Simulation summary

Mo₂WMn₆Si₃ (space group C2/m, No. 12) by PBEsol => conventional cell volume 282.6 Å³, number of atoms in the cell 24
AgRhPdZn (space group F4̄3m, No. 216) by r²SCAN => cell volume (Z = 4) 236.8 Å³
Ce₂FeCo₃P₄ (space group C222, No. 21) by r²SCAN (remark: doubtful) => cell volume V 290.9 Å³, number of atoms in the cell 20, volume per atom 14.54 Å³
Hf₄ZrS₃ (space group P6̄m2, No. 187) by r²SCAN => volume of the unit cell (8 atoms) 152.1 Å³